Computed values

Compound  Space group  Theory  Volume [Å³ per atom]
AlHf$_{2}$Nb  Cmcm  DFT-PBEsol  19
B$_{12}$Cr$_{2}$MoNd$_{3}$  C2/m  DFT-r2SCAN  11